DFT results

Cs2PaSe3 [C2/m, monoclinic] by r2SCAN+rVV10 → average electron effective mass 9.00 m₀
HoPtBe [Pnma] by r2SCAN meta-GGA → mass per unit volume 12.04 g/cm^3, Fermi-level density of states 0.457 per eV per atom
Sc2FeCu [P4/mmm] by r2SCAN + spin-orbit coupling → magnetic anisotropy energy density -0.98 MJ/m³, anisotropy energy E_ani -0.41 meV per magnetic atom, spin part of the magnetisation 0.23 T
Sr2YbRuO6 [P21/c] by r2SCAN meta-GGA → mean Bader basin volume V_Bader of Sr 16.3 Å3, mean Bader basin volume V_Bader of Yb 11.6 Å3, mean Bader basin volume V_Bader of Ru 9.7 Å3, mean Bader basin volume V_Bader of O 13.3 Å3
Ba4Li3AgHf2S10 [P1] by mBEEF (remark: doubtful: it includes the strain energy of another functional's geometry) → E_mix (ref. Ba2Li2HfS5 and Ba2Ag2HfS5, both C2/m) 0.008 meV/atom
Ba3YScS6 [R-3c], electrons by HSE06 + spin-orbit coupling → thermopower at 900 K for a doping level of 1e+18 cm⁻³ -721 μV/K, thermopower at 900 K for a doping level of 1e+19 cm⁻³ -522 μV/K, thermopower at 900 K for a doping level of 1e+20 cm⁻³ -323 μV/K, thermopower at 900 K for a doping level of 1e+21 cm⁻³ -112 μV/K
Mg3InSn4 [P4/mmm, tetragonal] by r2SCAN meta-GGA → width of the energy range where the principal components of Re ε differ in sign 0.00 eV, mean imaginary part of the interband dielectric function from 800 to 2500 nm 46
W7MoSe16 [P-6m2] by r2SCAN+rVV10 → electric field gradient (EFG) Vzz at molybdenum nuclei -6.54 ×10²¹ V/m², EFG asymmetry (Mo) 0.00, Mo quadrupolar coupling constant CQ (absolute value) 3.48 MHz, Mo NQR frequency ν_NQR (highest line) 1.04 MHz